Simulation summary

formula; symmetry; case; functional; remark; result
Ba2ScO4; I4/mmm; -; r²SCAN; -; "closest Sc–O contact distance 2.09 Å; closest Ba–O contact distance 2.65 Å"
Y5AuZn4; #123; -; r²SCAN; -; "unscreened plasma frequency 3.66 eV; vF,rms 3.76 ×10⁵ m/s; ρλ 15.1 ×10⁻¹⁶ Ω m²; lowest Drude plasma frequency 3.09 eV; largest principal plasma frequency 3.92 eV; ρλ along the most favorable axis 13.5 ×10⁻¹⁶ Ω m²"
Ti3MnB4; #47; -; r²SCAN; -; "3d-projected local density of states at the Fermi level per eV per titanium atom 0.35; 3d-projected local density of states at the Fermi level per eV per manganese atom 0.71; 2p-projected local density of states at the Fermi level per eV per boron atom 0.057"
Ti4CN; #51; (2+2) SL; r²SCAN; -; DOS within ~0.4 eV of EF 0.545 states/eV per atom
kyanite-type Al2GeO5; #2; substitutional magnesium on the aluminum site, 2i site at (0.45, 0.71, 0.7), under the growth conditions most favorable for the defect; r2SCAN with HSE06 band edges; further charges may be stable; midgap formation energy 0.24 eV
Ca3Cd4ZnO8; #12; -; r2SCAN shifted to the HSE06 gap; -; "calculated onset energy in excess of the band gap Eg 0.71 eV; direct absorption onset at α = 10 μm⁻¹ 3.81 eV; direct-transition absorption coefficient α(589 nm) 0.00 per μm; ideal solar cell efficiency η (thickness L = 0.5 μm, direct absorption) 3.1 %"
TiTaCo2Si2; #38; -; rVV10; -; mean atomic volume 13 Å^3/atom
HfSi3C4; #115; at the lattice parameters of TiSi3C4; GGA-PBEsol; doubtful; εs 14
La4SbP2S; #10; -; HSE06; -; elastic-constant Debye temperature TD 302.8 K
MgCdSeS; #33; -; HSE06; -; calculated Eg (direct) 2.89 eV
a-Ga0.5Mg0.5O0.91N0.23/4H-SiC stack; -; -; r2SCAN with hybrid band edges; a learned potential made the glass; valence band offset Ev(4H-SiC) − Ev(Ga0.5Mg0.5O0.91N0.23) 1.488 eV
ZrMnNiAl5; #107; -; r²SCAN; -; "unscreened Drude plasma frequency ħω_p 3.34 eV; minimum unscreened ħω_p over polarizations 2.50 eV; lowest plasmon frequency 17.02 eV; opaque-surface solar absorptance α_sol 45 %; luminous transmittance of a 10 nm thick film 22 %; hyperbolic bandwidth 0.00 eV"